Computed values

GGA-PBEsol run on Rb2Na3(N3)5 [P-1] finished: conventional cell volume (20 atoms) = 344.4 Å³, volume per atom = 17.22 Å³
HSE run on Heusler Pd2HfAl [Fm-3m] finished: conventional cell volume (Z = 4) = 261.3 Å³